Computed values

r²SCAN with HSE06's shift run on a-Se-Ge-Sb-Si (29 at.% Ge, 19 at.% Sb and 13 at.% Si, balance Se) (remark: a learned potential made the glass) finished: refractive index (1550 nm) = 3.713
r²SCAN with HSE06's shift run on a-Se-Te-Ge-Sb (29 at.% Te, 21 at.% Ge and 15 at.% Sb, balance Se) (remark: a learned potential made the glass) finished: refractive index (1550 nm) = 3.442
r²SCAN with HSE06's shift run on a-Ge-Se-Sb (34 at.% Se and 27 at.% Sb, balance Ge) (remark: a learned potential made the glass) finished: refractive index (1550 nm) = 4.517
r²SCAN with HSE06's shift run on a-Te-Ge-Sb (27 at.% Ge and 22 at.% Sb, balance Te) (remark: a learned potential made the glass) finished: refractive index (1550 nm) = 5.043